According to SCAN, NiCo3Fe4 (space group Pmmm) has a net magnetization of 2.27 μB per atom.